Simulation summary

| formula | space group | system | theory | remark | result |
|---|---|---|---|---|---|
| VCrAsO6 | P42nm, tetragonal | T = 600 K | r2SCAN+U | - | lattice thermal conductivity 11 W/(m·K); lattice thermal conductivity without isotope scattering 11 W/(m·K); lattice thermal conductivity at a crystallite size of 100 nm 7.8 W/(m·K); phonon thermal diffusivity 2.9 mm²/s; isochoric heat capacity per unit volume 3.90 MJ/(m³ K); heat-capacity-weighted anharmonic linewidth (% of frequency) 2.2 |
| Mn2CoAl | F-43m | - | r2SCAN meta-GGA | doubtful: the run may have ended in a false, metastable or unconverged electronic or spin state; without LO-TO splitting | highest Γ-point phonon frequency 338 cm⁻¹ |
| ZnP4 | P41212, tetragonal | - | r2SCAN meta-GGA | - | formation enthalpy -0.1 eV/atom |
| CoCaSr3O6 | R-3c, rhombohedral | - | r2SCAN+U | - | electric field gradient (EFG) Vzz at strontium nuclei -8.41 ×10²¹ V/m²; strontium electric field gradient (EFG) asymmetry parameter 0.42; magnitude of CQ(Sr) 62.0 MHz; highest-frequency Sr NQR line 10.2 MHz; electric field gradient (EFG) Vzz at calcium nuclei -7.35 ×10²¹ V/m²; calcium electric field gradient (EFG) asymmetry parameter 0.03 |
| Zr2CaS4 | Cmcm, orthorhombic | - | r2SCAN meta-GGA | - | formation enthalpy -2.0 eV/atom |
| KCaAsO4 | Cmcm | - | r2SCAN meta-GGA | - | distance to the convex hull 8 meV per atom; cohesive energy (E_coh) 4.73 eV/atom; density ρ 3.45 g cm⁻³ |
| Sn3Pt12Co | P4/mmm, tetragonal | 119Sn Mössbauer spectroscopy | r2SCAN meta-GGA | - | average isomer shift relative to CaSnO3 or SnO2 1.42 mm/s |
| SnMnF6 | P-1, triclinic | - | GGA-PBEsol | not the ground state | lowest optical phonon frequency at Γ (imaginary shown as negative) 73.68 cm⁻¹ |
| C6H11O5N | P1 | - | r2SCAN+rVV10 | - | N 2p orbital occupancy per atom 3.6; normalized first moment of the occupied N 2p projected density of states about the VBM -6.85 eV |
| RbAuI4O12 | C2, monoclinic | - | r2SCAN meta-GGA | - | E(VB) − E(VB−1) 0.05 eV |
| B11 AuTi | - | (001) in-plane biaxial strain of -2% | r2SCAN meta-GGA | doubtful | strain-induced change in total energy 6.676 meV per atom |
| Pd6MnSb2 | C2/m, monoclinic | - | r2SCAN meta-GGA | - | Mn 3d orbital occupancy per atom 5.5; centre of gravity of the occupied Mn 3d states with respect to the Fermi energy -3.44 eV; Pd 4d orbital occupancy per atom 9.4; centre of gravity of the occupied Pd 4d states with respect to the Fermi energy -3.13 eV; Sb 5s orbital occupancy per atom 1.6; centre of gravity of the occupied Sb 5s states with respect to the Fermi energy -10.42 eV |
| Cd3MgSe2Te2 | Cmm2, orthorhombic | - | r2SCAN meta-GGA | - | unit cell dimension a 8.933 Å; unit cell dimension b 8.940 Å; lattice parameter c 6.290 Å; density ρ 5.122 g cm⁻³; average nearest-neighbor distance ⟨dNN⟩ 2.676 Å |
| LiCs2Sb | F-43m, cubic | - | MACE-MPA-0+D3(BJ) (machine-learned potential) | - | atomic volume 37 Å³/atom |
| LiIrSi2O6 | R3 | - | SOGGA | - | atomic volume 9 Å³/atom |
| Pd3K6Br4Cl8 | Amm2, orthorhombic | - | r2SCAN+rVV10 | - | shortest Pd–Cl distance 2.31 Å; shortest Pd–Br distance 2.44 Å; shortest K–Cl distance 3.17 Å |
| Co3Ba2N2 | Cmce, orthorhombic | - | r2SCAN meta-GGA | - | average Ba Bader charge 1.23 e; average Co Bader charge 0.19 e; average N Bader charge -1.51 e |
| Sn2AlTi5 | I4/mcm, tetragonal | 119Sn Mössbauer spectroscopy | r2SCAN meta-GGA | - | tin isomer shift referenced to SnO2 or CaSnO3 1.66 mm/s; ΔEQ(Sn) -0.81 mm/s; electric field gradient (EFG) Vzz at tin nuclei 8.93 ×10²¹ V/m²; tin electric field gradient (EFG) asymmetry parameter 0.76 |
| MnZnTb2O6 | P21/c, monoclinic | - | r2SCAN+U | - | electric field gradient (EFG) Vzz at zinc nuclei -1.70 ×10²¹ V/m²; zinc electric field gradient (EFG) asymmetry parameter 0.80; magnitude of CQ(Zn) 5.02 MHz; highest-frequency Zn NQR line 1.37 MHz; electric field gradient (EFG) Vzz at manganese nuclei 1.35 ×10²¹ V/m²; manganese electric field gradient (EFG) asymmetry parameter 0.25 |
| MoCdN2 | P63/mmc, hexagonal | - | optB88-vdW+SOC | - | DOS within ~0.2 eV of EF 0.115 states/eV per atom |
| ScI3 | R-3 | Al on Sc's site | r2SCAN+rVV10 with HSE06 band edges | - | full width at half maximum of the emission band at 300 K for hole capture at charge -1 0.24 eV |
| V2Ta2CN3 | P3m1, trigonal | H_{i} (q = 0) defect, supercell size: 32 atoms, reference: pure elements | PET-OMat-S (machine-learned potential) | - | E_f 0.1 eV |
| Ni2CoMoSi5 | Imm2, orthorhombic | - | PET-OMat-S (machine-learned potential) | - | atomic volume 14 Å³/atom |
| CsAcMgTe3 | P21/m | - | r2SCAN+rVV10 | - | normalized first moment of the occupied Te 5s projected density of states about the VBM -9.71 eV; Te 5p orbital occupancy per atom 4.9; normalized first moment of the occupied Te 5p projected density of states about the VBM -1.19 eV |
| Ti4ZnPN2 | P-6m2 | - | r2SCAN meta-GGA | - | wavelength of the reflectance dip 560 nm; reflectivity at the dip 49 % |
| Rh2Th | P63/mmc, hexagonal | - | r2SCAN meta-GGA | - | phonon energy at which the cumulative resistivity at 77 K reaches 50% of its total 8.5 meV |
| V2NpK3Se6 | C2/m, monoclinic | - | r2SCAN+rVV10 | - | calculated E_gap 0.0 eV |
| Cu4BaSe3 | Cmcm, orthorhombic | (100) in-plane biaxial strain of +3% | BEEF-vdW | - | DOS within ~0.4 eV of EF 0.087 states/eV per atom |
| CuPdTeO6 | C2/c | - | r2SCAN meta-GGA | - | volume scaling exponent of the magnetic moment 0.05; inverse volume compressibility 104 GPa |
| Pd2Sc5As | I4/mcm, tetragonal | - | r2SCAN meta-GGA | - | number of electrons per f.u. not assigned to any atom 0.28 |
| Mg23La6Te | Fm-3m, cubic | - | r2SCAN meta-GGA | - | ε2^inter(0.5 eV) 75; ε2^inter(0.75 eV) 70; ε2^inter(1 eV) 51; ε2^inter(1.25 eV) 39; ε2^inter(1.5 eV) 32; ε2^inter(2 eV) 19 |
| AlCuAu2 | Fm-3m, cubic | - | GGA-PBEsol | - | formation enthalpy -0.3 eV/atom |